Task: estimate the r²SCAN result for NiFe3V12 (space group Pmmm).
Answer: energy above the convex hull 5 meV/atom, atomization energy per atom 4.77 eV/atom, total density of states (TDOS) at E_F 0.67 per eV per atom, unenhanced Sommerfeld coefficient γ 25.3 mJ/(mol K²) and theoretical density 6.96 g cm⁻³

Q: What does r²SCAN give for CoHf4 (space group I4/m)?
A: The energy above the convex hull is 71 meV/atom, the atomization energy per atom is 6.13 eV/atom, the total density of states (TDOS) at E_F is 0.98 per eV per atom, the unenhanced Sommerfeld coefficient γ is 11.60 mJ/(mol K²), the theoretical density is 12.98 g cm⁻³ and the ΔH_f (incl. SOC) is -0.099 eV/atom.

Task: estimate the r²SCAN result for Pd12Mn3Zr (space group P4/mmm).
Answer: energy above the convex hull 5 meV/atom, atomization energy per atom 4.52 eV/atom, total density of states (TDOS) at E_F 0.62 per eV per atom, unenhanced Sommerfeld coefficient γ 23.5 mJ/(mol K²) and theoretical density 10.49 g cm⁻³

Task: estimate the r²SCAN result for PtIr2Mn (space group P4/mmm).
Answer: energy above the convex hull 97 meV/atom, atomization energy per atom 6.07 eV/atom, total density of states (TDOS) at E_F 0.68 per eV per atom, unenhanced Sommerfeld coefficient γ 6.40 mJ/(mol K²), theoretical density 18.48 g cm⁻³ and ΔH_f (incl. SOC) -0.283 eV/atom

Q: What does r²SCAN give for Zr2Pd9Zn (space group P4/mmm)?
A: The energy above the convex hull is 2 meV/atom, the atomization energy per atom is 4.85 eV/atom, the total density of states (TDOS) at E_F is 0.42 per eV per atom, the unenhanced Sommerfeld coefficient γ is 12.0 mJ/(mol K²) and the theoretical density is 10.73 g cm⁻³.

Q: What does PBEsol+DMFT give for Ga2In2V (space group Fmmm)?
A: The coefficient of the T-linear term in the electronic heat capacity is 14.965 mJ/(mol K²).

Task: estimate the r²SCAN result for TlAg2SrF8 (space group P2/m).
Answer: energy above the convex hull 37 meV/atom, atomization energy per atom 3.63 eV/atom, total density of states (TDOS) at E_F 0.30 per eV per atom, unenhanced Sommerfeld coefficient γ 8.5 mJ/(mol K²), theoretical density 6.32 g cm⁻³ and ΔH_f (incl. SOC) -2.234 eV/atom

Q: What does PBEsol+DMFT give for InCo3 (space group Pm-3m)?
A: The coefficient of the T-linear term in the electronic heat capacity is 105.68 mJ/(mol K²).

Q: What does r²SCAN give for ZnMg2LaP3 (space group P63/mmc)?
A: The isochoric molar heat capacity at 50 K is 37.1 J/(mol K), the isochoric molar heat capacity at 100 K is 90.3 J/(mol K), the isochoric molar heat capacity at 200 K is 142.1 J/(mol K), the isochoric molar heat capacity at 298 K is 158.2 J/(mol K), the isochoric molar heat capacity at 600 K is 170.1 J/(mol K) and the isochoric molar heat capacity at 1000 K is 172.9 J/(mol K).

Task: estimate the r²SCAN result for Ti2Ni3Ir3 (space group Pmmm).
Answer: energy above the convex hull 12 meV/atom, atomization energy per atom 6.21 eV/atom, total density of states (TDOS) at E_F 0.53 per eV per atom, unenhanced Sommerfeld coefficient γ 10.08 mJ/(mol K²), theoretical density 13.6 g cm⁻³ and ΔH_f (incl. SOC) -0.624 eV/atom

Task: estimate the r²SCAN result for Al3Ta2Ti4C3 (space group C2/c).
Answer: energy above the convex hull 0.0 meV/atom, atomization energy per atom 6.44 eV/atom, total density of states (TDOS) at E_F 0.35 per eV per atom, unenhanced Sommerfeld coefficient γ 9.7 mJ/(mol K²), theoretical density 6.65 g cm⁻³ and ΔH_f (incl. SOC) -0.755 eV/atom

Q: What does r²SCAN give for Sc6Se2S3 (space group C2/m)?
A: The energy above the convex hull is 53 meV/atom, the atomization energy per atom is 5.26 eV/atom, the total density of states (TDOS) at E_F is 0.47 per eV per atom, the unenhanced Sommerfeld coefficient γ is 12.1 mJ/(mol K²) and the theoretical density is 3.99 g cm⁻³.

Task: estimate the r2SCAN+rVV10 result for GaScSr2Se5 (space group Cmc21).
Answer: phonon entropy at 50 K 42.3 J/(mol K), phonon entropy at 100 K 127.8 J/(mol K), phonon entropy at 200 K 255.6 J/(mol K), phonon entropy at 298 K 339.3 J/(mol K), phonon entropy at 600 K 492.3 J/(mol K) and phonon entropy at 1000 K 605.7 J/(mol K)

Q: What does r²SCAN give for Bi3MnZr5 (space group P-62m)?
A: The energy above the convex hull is 49 meV/atom, the atomization energy per atom is 4.66 eV/atom, the total density of states (TDOS) at E_F is 0.54 per eV per atom, the unenhanced Sommerfeld coefficient γ is 11.43 mJ/(mol K²), the theoretical density is 9.41 g cm⁻³ and the ΔH_f (incl. SOC) is -0.339 eV/atom.

Task: estimate the PBEsol+DMFT result for Co2SrGe2 (space group I4/mmm).
Answer: coefficient of the T-linear term in the electronic heat capacity 6.280 mJ/(mol K²)

Q: What does PBEsol+DMFT give for Rh2Pt7 (space group Fmmm)?
A: The coefficient of the T-linear term in the electronic heat capacity is 51.138 mJ/(mol K²).

Q: What does PBEsol+DMFT give for Ba2CoCuN (space group P4/mmm)?
A: The coefficient of the T-linear term in the electronic heat capacity is 19.465 mJ/(mol K²).

Task: estimate the a learned potential, harmonic, on a structure that the potential relaxed and DFT didn't result for BNSO3F4 (space group P1).
Answer: MLIP ratio of the top to the bottom of the first phonon gap (1 if gapless) 1.16, ZPE (MLIP) 85.7 meV/atom and MLIP vibrational entropy S_vib at 298 K 271 J/(mol K)

Task: estimate the r²SCAN result for Cr3MoB4 (space group Imm2).
Answer: energy above the convex hull 22 meV/atom, atomization energy per atom 5.53 eV/atom, total density of states (TDOS) at E_F 0.36 per eV per atom, unenhanced Sommerfeld coefficient γ 6.80 mJ/(mol K²) and theoretical density 6.90 g cm⁻³

Task: estimate the r²SCAN result for Cu2ZrP2 (space group P-3m1).
Answer: energy above the convex hull 0.0 meV/atom, atomization energy per atom 4.83 eV/atom, total density of states (TDOS) at E_F 0.11 per eV per atom, unenhanced Sommerfeld coefficient γ 1.35 mJ/(mol K²) and theoretical density 6.04 g cm⁻³

Q: What does PBEsol+DMFT give for PbTi3O (space group Cmcm) (in the Zr3PbO lattice)?
A: The coefficient of the T-linear term in the electronic heat capacity is 24.445 mJ/(mol K²).

Task: estimate the r²SCAN result for ZrAl3-type TlPd3 (space group I4/mmm).
Answer: energy above the convex hull 0.0 meV/atom, atomization energy per atom 3.84 eV/atom, total density of states (TDOS) at E_F 0.20 per eV per atom, unenhanced Sommerfeld coefficient γ 1.88 mJ/(mol K²), theoretical density 13.15 g cm⁻³ and ΔH_f (incl. SOC) -0.252 eV/atom

Q: What does PBEsol+DMFT give for Ta2Co3NiSi4 (space group P-4m2)?
A: The coefficient of the T-linear term in the electronic heat capacity is 22.77 mJ/(mol K²).

Q: What does PBEsol+DMFT give for InVHfN (space group P-3m1) (in the HfTiInN lattice)?
A: The coefficient of the T-linear term in the electronic heat capacity is 6.656 mJ/(mol K²).